We ran RPA@r²SCAN on CrNb3C2N2 in No. 156 and found that its formation energy per atom is -0.58 eV/atom. We ran r²SCAN+rVV10 on Ga2CrS4 in No. 2 and found that its mean Bader effective charge Q_B of Ga is 1.27 e, its mean Bader effective charge Q_B of Cr is 1.28 e and its mean Bader effective charge Q_B of S is -0.96 e. When SrAg2GeSe4 in No. 23 is calculated with r²SCAN+rVV10, the electron DOS effective mass is 0.47 m₀, the CB effective density of states at 300 K is 8.2e+18 cm^-3, the CB1–CB2 separation is 1.50 eV, the hole effective mass m_p* is 0.36 m₀, the density of states effective mass of holes is 0.37 m₀ and the effective density of states in the valence band at 300 K is 5.7e+18 cm^-3. We ran r2SCAN on RuPd2Pt2 in R-3m and found that its K_0 is 241 GPa. When cadmium germanium phosphide in No. 122 (constrained to the CdGeAs2 lattice) is calculated with LDA (remark: without LO-TO splitting), the highest phonon wavenumber at q = 0 (without LO–TO splitting) is 319 1/cm. We ran PBEsol+D3(BJ) on Pb_Ag in stannite-type silver zinc tin sulfide (1 out of 8) (remark: doubtful: it includes the strain energy of another functional's geometry) and found that its substitution energy is 0.62 eV. When K2CdZr(C2O4)4·8H2O in No. 82 is calculated with r²SCAN+rVV10, the NN H–O separation is 0.97 Å, the NN C–O separation is 1.23 Å, the NN Zr–O separation is 2.18 Å, the NN Cd–O separation is 2.34 Å and the NN K–O separation is 2.68 Å. We ran r²SCAN+rVV10 on lutetium sulfide in No. 166 (biaxial ε_∥ = +2%, (0001) plane) and found that its average electron effective mass is 0.64 m₀. When PbCuIrO5 in C2/c is calculated with HSE06, the maximum absolute local magnetic moment on Cu (atomic-sphere integration) is 0.70 μB and the maximum absolute local magnetic moment on Ir (atomic-sphere integration) is 0.69 μB. We ran r²SCAN+U on anapaite (Ca2Fe(PO4)2·4H2O) and found that its depth of the opposite-spin VBM below the overall VBM is 0.98 eV and its energy of the other spin channel's band edge above the conduction band minimum is 0.33 eV. We ran r²SCAN+D3(BJ) on neutral v_Mg in MgY4Ga3 in No. 123 (32-atom supercell, referenced to the pure elements) and found that its E_f is 0.35 eV. When Sn_Ca in Ca6SnO8 in No. 225 is calculated with DD-RSH-CAM (remark: further charges may be stable), the (+2/0) level relative to the valence band maximum is 4.45 eV and the (+2/0) level's depth below the conduction band minimum is 2.09 eV.